crystal & space group & method & result \\
\hline
Pt2Mo-type Ni$_2$Mo & - & DFT (r2SCAN) & cell volume V 72.12 Å³; number of formula units Z 2; volume per atom 12.02 Å³ \\
ZnPd$_4$Sr$_2$As$_3$ & P$\bar{4}$m2 & DFT (r2SCAN) & conventional cell volume 196.8 Å³; number of formula units Z 1 \\